DFT results

formula; symmetry; theory; N(E_F) [per eV per atom]
Sr11Zn4In9; Cmmm; DFT (r2SCAN); 0.48
Sc2CuAu3; P4mm; DFT (r2SCAN); 0.32
Pd2InGa; P2_1; DFT (r2SCAN); 0.29
TaV2B4; Immm; DFT (r2SCAN); 0.37
La3Al2Sn4; C2/m; DFT (r2SCAN); 0.52
Zn2GaF8; P-1; r2SCAN+rVV10; 0.41
YSc2; Cmcm; DFT (r2SCAN); 0.88
CoGe13Si17P; Pm; DFT (r2SCAN); 0.024
WCr2Rh9; R3m; DFT (r2SCAN); 0.87
Rh2TiIn; I4/mmm; DFT (r2SCAN); 0.31
MoPd; Pmma; DFT (r2SCAN); 0.75
Mn2RuGe; F-43m; DFT (r2SCAN); 0.64
Ba4GaNb3O12; Im-3m; DFT (r2SCAN); 0.24
Sc4ZrAl2; R-3m; DFT (r2SCAN); 0.89
Y2PdZn3; Pmm2; DFT (r2SCAN); 0.59
Sc2Zr3Fe2; C2/m; DFT (r2SCAN); 0.80